Ga2VO4 (Imma) by PBEsol+DMFT at 600 K, paramagnetic => maximum instantaneous local moment along a single axis (DMFT) 2.98 μ_B, largest long-time local moment (z component, paramagnetic DMFT) 2.90 μ_B, paramagnetic DFT+DMFT gap 0.4 eV